DFT results

1. Na2Si3O7 [C2/c]: r2SCAN electron effective mass at 9° from the c axis 0.44 mₑ, me* at 9° from the (100) plane normal 0.46 mₑ, me*[010] 0.47 mₑ
2. ordered Cs0.6Li0.4Br0.6Cl0.4 [I4/mmm]: r²SCAN+rVV10 electron mass m* in the basal (ab) plane 0.39 mₑ, conduction-band effective mass along c 0.43 mₑ
3. TlGaPaCl6 [P-31c]: r²SCAN+rVV10 electron mass m* in the basal (ab) plane 48 mₑ, conduction-band effective mass along c 41 mₑ
4. Tl2CaO2 [R-3m]: r²SCAN+rVV10 electron mass m* in the basal (ab) plane 0.59 mₑ, conduction-band effective mass along c 2.5 mₑ
5. glaserite-type K1.5Na0.5SeO4 [P-3m1]: r2SCAN electron mass m* in the basal (ab) plane 0.56 mₑ, conduction-band effective mass along c 0.61 mₑ
6. C15H16ClCuN3O2 [P-1]: r²SCAN+rVV10 electron effective mass at 6° from the c axis 42 mₑ
7. Rb2TlRuCl6 [I4/m]: r²SCAN+rVV10 electron mass m* in the basal (ab) plane 1.4 mₑ
8. ordered Rb0.5K1.5SeO3 [P-3]: r2SCAN electron mass m* in the basal (ab) plane 1.4 mₑ, conduction-band effective mass along c 1.6 mₑ
9. CsMoO2F3 [Imma]: r2SCAN me*[010] 2.7 mₑ, electron effective mass along the a axis 3.0 mₑ, conduction-band effective mass along c 37 mₑ
10. CdGa2Br2Cl2 [C2/m]: r²SCAN+rVV10 me*[010] 0.44 mₑ, conduction-band effective mass at 5° from the a axis 0.47 mₑ, electron effective mass at 5° from the normal to the ab plane 0.78 mₑ
11. C28H18Br4CoF2N2O2 [C2]: r²SCAN+rVV10 me* (7° from [101]) 12 mₑ
12. Na2AcPuSe4 [P2/m]: r²SCAN+rVV10 me*[010] 5.9 mₑ, conduction-band effective mass at 15° from the a axis 10 mₑ, electron effective mass at 15° from the normal to the ab plane 16 mₑ
13. C22H24Eu2O16 [P-1]: r²SCAN+rVV10 conduction-band effective mass at 7° from the a axis 18 mₑ, effective mass of electrons (11° from the normal to the a–c plane) 44 mₑ
14. Sr2GaRuO6 [C2/m]: r2SCAN me* at 2° from the (100) plane normal 1.1 mₑ, electron effective mass at 2° from the c axis 2.0 mₑ, me*[010] 2.1 mₑ
15. K3AgSe2 [R-3c]: r²SCAN+rVV10 electron mass m* in the basal (ab) plane 0.54 mₑ, conduction-band effective mass along c 0.23 mₑ
16. Mg(SH)I [P63mc]: r²SCAN+rVV10 electron mass m* in the basal (ab) plane 0.53 mₑ, conduction-band effective mass along c 0.42 mₑ